Simulation summary

- Ag2Cu2F7 [C2/m, no. 12]: r2SCAN+U theoretical band gap in the semiconducting spin channel 2.52 eV
- Li3Cu2Br6 [R-3m, no. 166]: r2SCAN+rVV10 theoretical band gap in the semiconducting spin channel 3.65 eV
- Na3Mn2ThSe6 [C2/m]: r²SCAN theoretical band gap in the semiconducting spin channel 2.23 eV
- KTiS2 [R3m, no. 160]: r²SCAN theoretical band gap in the semiconducting spin channel 1.88 eV
- BaLa2Co3O9 [P-3, no. 147]: r2SCAN+U theoretical band gap in the semiconducting spin channel 1.86 eV
- In2Pu2Br7 [Cmmm, no. 65]: r2SCAN+rVV10 theoretical band gap in the semiconducting spin channel 2.98 eV